DFT results

TiCoBa2O6 in P-3m1, no. 164; r2SCAN+U; volume of the conventional unit cell: 140.0 Å³; number of atoms in the cell: 10
Cs2Sn2Cl3Br3 in P4mm; PET-OMat-S (machine-learned potential); volume of the conventional unit cell: 387.0 Å³; number of formula units Z: 1; volume per atom: 38.70 Å³
NbPdPt in Cmcm; r²SCAN; volume of the conventional unit cell: 187.8 Å³; number of formula units Z: 4
Al3Pt2La in P6/mmm, no. 191; r2SCAN+SOC; volume of the conventional unit cell (6 atoms): 111.2 Å³
YPd5Hg2 in I4/mmm; LDA; volume of the conventional unit cell: 262.7 Å³; number of atoms in the cell: 16; volume per atom: 16.42 Å³
Y3CuIn5 in P-62m; r²SCAN; volume of the conventional unit cell (Z = 1): 215.3 Å³
HgO in C2/c, no. 15; rev-vdW-DF2; volume of the conventional unit cell (8 atoms): 133.4 Å³
CuNb2Hf in P4/mmm, no. 123; PBEsol; volume of the conventional unit cell: 67.80 Å³; number of formula units Z: 1; volume per atom: 16.95 Å³
Cu2SiTe3 in Cmc21, no. 36; SevenNet-0 (machine-learned potential); volume of the conventional unit cell (24 atoms): 639.1 Å³
FeMnYGe2 in I-4m2, no. 119; r²SCAN; volume of the conventional unit cell (10 atoms): 172.9 Å³
In12Fe in Im-3, no. 204; SevenNet-l3i5 (machine-learned potential); volume of the conventional unit cell: 647.2 Å³; number of atoms in the cell: 26; volume per atom: 24.89 Å³
Al8P5Sb3 in Pm, no. 6; r²SCAN; volume of the conventional unit cell: 376.6 Å³; number of formula units Z: 1